First-principles data

r2SCAN+rVV10 shifted to the HSE06 gap predicts that C18H12ClN5 in P-1, triclinic has a n (λ = 589 nm, E at 21° to a) of 1.70, a refractive index n for 589 nm light polarised at 24° to the c axis of 1.99 and a refractive index at 589 nm for light polarized at 52° to b of 2.04.
r2SCAN shifted to the HSE06 gap gives TlLuBeF6 in P2_1/m, monoclinic a n (λ = 589 nm, E at 35° to a) of 1.66, a refractive index n for 589 nm light polarised at 11° to the c axis of 1.66 and a refractive index for 589 nm light polarised parallel to the b-axis of 1.67.
r2SCAN+rVV10 shifted to the HSE06 gap predicts that Al2Se2S in Imm2, orthorhombic has a refractive index na at 589 nm of 2.36, a refractive index for 589 nm light polarised parallel to the b-axis of 2.36 and an index of refraction for c-polarized light (589 nm) of 2.38.
r2SCAN+U shifted to the HSE06 gap gives KMnCrF6 in P-31c, trigonal a n(E ⊥ c) at 589 nm of 1.46 and an index of refraction for c-polarized light (589 nm) of 1.43.
r2SCAN+rVV10 shifted to the HSE06 gap predicts that Pb2MgCl6 in P4_2/mnm, tetragonal has a n(E ⊥ c) at 589 nm of 1.97 and an index of refraction for c-polarized light (589 nm) of 2.02.
r2SCAN+U+rVV10 shifted to the HSE06 gap gives (NH4)2CrCl5·H2O in Pnma a refractive index na at 589 nm of 1.75, a refractive index for 589 nm light polarised parallel to the b-axis of 1.79 and an index of refraction for c-polarized light (589 nm) of 1.78.
r2SCAN shifted to the HSE06 gap predicts that LiAcOsH6 in P-6m2, hexagonal has a n(E ⊥ c) at 589 nm of 2.69 and an index of refraction for c-polarized light (589 nm) of 2.59.
r2SCAN shifted to the HSE06 gap predicts that NaAgCaF4 in Imma, orthorhombic has a refractive index na at 589 nm of 1.47, a refractive index for 589 nm light polarised parallel to the b-axis of 1.47 and an index of refraction for c-polarized light (589 nm) of 1.48.